Calculated properties

K$_8$Bi$_2$Se in Immm, no. 71 by r2SCAN+rVV10 → m*$_h$,a 1.0 m_0, effective hole mass along the crystallographic c axis 4.5 m_0, hole effective mass along the b axis 4.9 m_0
Y$_2$Ag$_2$SeS$_3$ in Cm, no. 8 by DFT-r2SCAN → ΔE$_f$ -1.54 eV per atom
VWN$_3$ in Cmcm, no. 63 by DFT-r2SCAN → volume per atom 10.3 Å3/atom
Sb2SeS2 in C2/m, holes by HSE06 + spin-orbit coupling → S at carrier concentration 1e+18 cm⁻³ and T = 300 K 496 μV/K, S at carrier concentration 1e+19 cm⁻³ and T = 300 K 299 μV/K, S at carrier concentration 1e+20 cm⁻³ and T = 300 K 116 μV/K, S at carrier concentration 1e+21 cm⁻³ and T = 300 K 55 μV/K
AgCuCdSnSe$_4$ in I-4, no. 82 by r2SCAN + spin-orbit coupling (remark: The undoped crystal's own electrons and holes change the coefficient by 10 μV/K or more up to 10¹⁹ per cm³ at 300 K, up to 10²⁰ at 600 K and up to 10²⁰ at 900 K, and the second set's often at heavier doping and lower temperature too. Those values, of which some even have their sign reversed, hang on the gap, and on giving electrons and holes the same relaxation time. r2SCAN usually makes a gap too narrow. HSE06 gives these bands a gap of 0.56 eV) → relaxation-time-normalized electrical conductivity of the undoped crystal at 300 K 0.44 ×10¹⁸ per Ω m s, relaxation-time-normalized electrical conductivity of the undoped crystal at 600 K 1.4 ×10¹⁸ per Ω m s, relaxation-time-normalized electrical conductivity of the undoped crystal at 900 K 2.8 ×10¹⁸ per Ω m s
In7NP6 in I-4m2 by DFT-r2SCAN → directionally averaged hole effective mass (harmonic mean) 0.148 m_0
NiIr$_2$Ge$_4$ in C2/m, no. 12 by DFT-r2SCAN → density of states at the Fermi level 0.31 per eV per atom
B2 HfRu in Pm-3m, no. 221, uniaxial [111] strain of +1.5% by DFT-PBEsol → minimum optical phonon frequency ω$_{min}$ at the Γ point (imaginary modes negative) 163.8 cm-1
K$_2$CrS$_4$ in Pnma, no. 62 by r2SCAN+rVV10 → E_above_hull 110 meV atom⁻¹, cohesive energy 3.54 eV per atom, mass per unit volume 2.42 g/cc
BaSi$_4$O$_9$ in P-6c2, no. 188 by DFT-HSE06 → net magnetic moment μ 0.00 μB/atom
La2IrPd3Si4 in P-4m2 by DFT-r2SCAN → small-sphere absorption in water over the 400–700 nm range 21 μm²/μm³, small-sphere absorption in water over the 700–1350 nm range 7.0 μm²/μm³
HgIn$_4$P$_4$S in R3m, no. 160 by DFT-r2SCAN → lattice parameter a 4.176 Å, unit-cell parameter c 51.28 Å, mass per unit volume 5.248 g/cc, average nearest-neighbor distance ⟨d$_{NN}$⟩ 2.523 Å
La$_2$Pt$_3$Ag$_3$ in Amm2, no. 38, in the La$_2$Pt$_3$Hg$_3$ lattice by DFT-r2SCAN → average nearest-neighbor distance ⟨d$_{NN}$⟩ 2.901 Å, average Ag-site bond length (first coordination sphere) 3.011 Å
CsRe$_3$O$_6$F$_{10}$ in P-1, no. 2 by r2SCAN + spin-orbit coupling → spin-splitting energy ΔE (VB) 0.00 meV, valence-band spin-splitting constant 0.00 eV Å, conduction band spin-splitting energy 0.00 meV, coefficient α of the linear-in-k spin splitting in the conduction band 0.00 eV Å
C$_{18}$H$_{14}$Cl$_4$CuN$_4$O$_{10}$ in P-1, no. 2 by r2SCAN+rVV10 shifted to the HSE06 gap → n (λ = 589 nm, E at 48° to a) 1.73, refractive index at 20° from [001] at a wavelength of 589 nm 1.99, n(589 nm) at 44° from the b axis 2.54
BaRuO4 in P21/c, (010) surface, ending in half a plane of O over O, BaRuO, O, O, BaRuO, O, 2 O and O, from the bulk band edges by DFT-r2SCAN → CBM depth below vacuum 4.02 eV